Rh2CdCu3 in Cmmm / DFT-r2SCAN / mean density of states in a window of roughly ±0.2 eV centred on E$_{F}$: 0.959 states/eV per atom
BiAsSe$_{3}$ in P2$_{1}$/m, conduction electrons / r²SCAN + SOC (remark: The undoped crystal's own electrons and holes change the coefficient by 10 μV/K or more up to 10¹⁸ per cm³ at 300 K, up to 10¹⁹ at 600 K and up to 10²⁰ at 900 K, and the second set's often at heavier doping and lower temperature too. Those values, of which some even have their sign reversed, hang on the gap, and on giving electrons and holes the same relaxation time. r2SCAN usually makes a gap too narrow. HSE06 gives these bands a gap of 0.30 eV) / 600 K Seebeck coefficient when doped to 1e+18 carriers per cubic centimeter: 24 μV/K / 600 K Seebeck coefficient when doped to 1e+19 carriers per cubic centimeter: -114 μV/K / 600 K Seebeck coefficient when doped to 1e+20 carriers per cubic centimeter: -184 μV/K / 600 K Seebeck coefficient when doped to 1e+21 carriers per cubic centimeter: -50 μV/K
a-Zr$_{22.3}$Hf$_{8.3}$Si$_{2.7}$O$_{66.7}$ / r²SCAN+rVV10 (remark: a learned potential made the glass) / phonon heat capacity C$_{v}$(100 K) in the harmonic approximation: 0.152 kJ/(kg K) / phonon heat capacity C$_{v}$(150 K) in the harmonic approximation: 0.240 kJ/(kg K) / phonon heat capacity C$_{v}$(200 K) in the harmonic approximation: 0.309 kJ/(kg K) / phonon heat capacity C$_{v}$(250 K) in the harmonic approximation: 0.360 kJ/(kg K) / phonon heat capacity C$_{v}$(300 K) in the harmonic approximation: 0.398 kJ/(kg K) / phonon heat capacity C$_{v}$(400 K) in the harmonic approximation: 0.446 kJ/(kg K)
NaZn13-type LaCu$_{13}$ / DFT-r2SCAN / imaginary part of the interband dielectric function at 3 eV: 13 / imaginary part of the interband dielectric function at 5 eV: 4.2
Ni$_{2}$MnCl$_{6}$ in C2/m / r²SCAN+U+rVV10 / net magnetic moment μ: 0.00 μ_B/atom
Cu(001) bonded to TaN-terminated Ta$_{2}$N(10$\bar{1}$1) / r²SCAN+rVV10 / interface separation energy: 2.63 J/m2 / work of adhesion (capped at twice the metal surface energy): 2.63 J/m2 / Young's contact angle: 73 deg / metal–substrate distance: 1.87 angstrom
Sr2AuTe in #63 / r²SCAN+rVV10 / V/N: 33.4 A^3/atom
BaPbOS in Pca2$_{1}$ / r²SCAN+rVV10 / mean Bader effective charge Q$_{B}$ of Ba: 1.52 e / mean Bader effective charge Q$_{B}$ of Pb: 0.96 e / mean Bader effective charge Q$_{B}$ of O: -1.32 e / mean Bader effective charge Q$_{B}$ of S: -1.16 e